## FeHf₆Si₂ (P6̄2m, no. 189)
DFT (r2SCAN) results
density: 11.7 g/cm³

## TiAlN₂ (P4/mmm, no. 123)
DFT (r2SCAN) results
density: 4.74 g/cm³
energy above competing phases: 267 meV/atom
cohesive energy: 5.98 eV/atom
states at Fermi level: 0.25 per eV per atom

## Sc₇As₅Te₂ (R3̄m, no. 166)
DFT-PBEsol results
density: 5.33 g/cm³
energy above competing phases: 0 meV/atom
states at Fermi level: 0.24 per eV per atom

## La12Ag3CuGe4S28 (P3)
r²SCANh results
density: 4.83 g/cm³
energy above competing phases: 0 meV/atom

## VFeO₃ (R3c, no. 161)
r²SCAN+U results
density: 5.06 g/cm³
energy above competing phases: 16 meV/atom

## Ta₂Mg₂O₅ (P1̄, no. 2), no spin
DFT (r2SCAN) results
density: 7.98 g/cm³
cohesive energy: 6.48 eV/atom
states at Fermi level: 0.094 per eV per atom

## Sr23PdSn4O32 (Cmmm)
r²SCANh results
density: 5.05 g/cm³
energy above competing phases: 64 meV/atom

## a-Cu₇₄Ti₂₆ (at.%)
DFT (r2SCAN) results
remark: a learned potential made the glass; some cells are partly ordered
density: 7.56 g/cm³

## ZnAu₅Ba (I4̄m2, no. 119)
DFT-PBEsol results
density: 14.22 g/cm³
mean distance to the nearest neighbour: 2.812 Å
lattice constant a: 7.199 Å
lattice constant c: 5.353 Å
mean distance from the Ba site to its 12 nearest neighbours: 3.257 Å

## Au₂Ag₃Rb (Cmmm, no. 65)
DFT (r2SCAN) results
density: 10.06 g/cm³
cohesive energy: 2.79 eV/atom
states at Fermi level: 0.254 per eV per atom

## non-crystalline Al₂O₃–ZrO₂ (61.3 mol% Al₂O₃, 38.7 mol% ZrO₂)
r²SCAN+rVV10 results
remark: a learned potential made the glass
density: 3.83 g/cm³

## Al₆Co₂MgO₁₂ (I4₁/amd, no. 141)
r²SCAN+U results
density: 4.13 g/cm³
energy above competing phases: 0 meV/atom

## CdAg₂GeTeS₃ (Pmn2₁, no. 31)
DFT (r2SCAN) results
density: 5.21 g/cm³
cohesive energy: 3.08 eV/atom

## Rb2LiSbCl6 (Fm-3m)
DFT (r2SCAN) results
density: 3.04 g/cm³
energy above competing phases: 19 meV/atom
cohesive energy: 3.09 eV/atom

## SnHgCu₂SeS₃ (Cm, no. 8)
DFT (r2SCAN) results
density: 5.84 g/cm³
energy above competing phases: 27 meV/atom
cohesive energy: 3.22 eV/atom

## In₆As₁₀O₂₃ (Cm, no. 8)
r²SCAN+rVV10 results
density: 5.58 g/cm³
energy above competing phases: 50 meV/atom
cohesive energy: 4.33 eV/atom

## a-Ni₄₄Ti₂₇Al₁₉P₁₀ (at.%)
DFT (r2SCAN) results
remark: a learned potential made the glass; some cells are partly ordered
density: 5.99 g/cm³

## Ag₂BaSe₂ (I4₁/amd, no. 141)
DFT (r2SCAN) results
density: 5.72 g/cm³
energy above competing phases: 33 meV/atom
cohesive energy: 3.58 eV/atom

## Y₆P₅ (C2/m, no. 12)
DFT (r2SCAN) results
density: 4.24 g/cm³
energy above competing phases: -7 meV/atom
cohesive energy: 5.50 eV/atom
states at Fermi level: 0.24 per eV per atom

## non-crystalline Al₀.₈Ca₀.₂O₀.₆₉N₀.₄₈
r²SCAN+rVV10 results
remark: a learned potential made the glass
density: 3.04 g/cm³

## PdMg₂Sb (F4̄3m, no. 216)
DFT (r2SCAN) results
density: 5.86 g/cm³
energy above competing phases: 394 meV/atom
cohesive energy: 2.74 eV/atom
states at Fermi level: 0.59 per eV per atom

## Ba3O2Cl (P-3m1)
DFT (r2SCAN) results
density: 5.47 g/cm³
energy above competing phases: 71 meV/atom
cohesive energy: 4.71 eV/atom
states at Fermi level: 0.29 per eV per atom

## amorphous Al39Zr37Hf24 oxide
r²SCAN+rVV10 results
remark: a learned potential made the glass
density: 5.869 g/cm³
Young's modulus: 145 GPa
mean coordination of the cations: 5.79
mean bond length: 2.030 Å
formation energy: -3.52 eV/atom

## Pb₁₆HTe₁₆ (I4mm, no. 107), no spin
DFT (r2SCAN) results
density: 7.86 g/cm³
cohesive energy: 2.98 eV/atom
states at Fermi level: 0.04 per eV per atom